compound; symmetry; case; functional; remark; E_surf [J/m²]
Cu3Se4; P-3m1, trigonal; (01-12) slab; r2SCAN+rVV10; -; 0.29
RuPtP; F-43m, cubic; (110) slab, 11.8 Å thick film; DFT-LDA; doubtful: it includes the strain energy of another functional's geometry; 2.16
Gd5Ni2Bi; I4/mcm, tetragonal; (001) slab; r²SCAN; -; 0.74
Sb3Se4; R-3m, rhombohedral; (10-11) slab, outermost layer Se, subsurface Sb, Se and Sb; r2SCAN+rVV10; -; 0.30
CuAl5O8; F-43m, cubic; (100) slab; r²SCAN; -; 1.00
Ti2TaAl3; Cmmm; (010) surface, 5.9 Å film; PET-OMAD-S (machine-learned potential); -; 1.75
GdCuGe; P63/mmc, hexagonal; (10-12) slab, outermost layer CuGe, subsurface 2 Gd; r²SCAN; -; 1.27
tricopper silicide; P63/mmc, hexagonal; (21-30) slab; r²SCAN; -; 1.29
δ-Ni2Al3; P-3m1, trigonal; (0001) slab, NM calculation; r²SCAN; -; 1.86
Ca2Au6Si3; R-3c, rhombohedral; (10-10) slab; r²SCAN; -; 0.83
ScNi4Au; F-43m, cubic; (331) slab; r²SCAN; -; 2.14
BaPt3; R-3m; (10-14) surface, ending in Pt over BaPt; r²SCAN; -; 1.10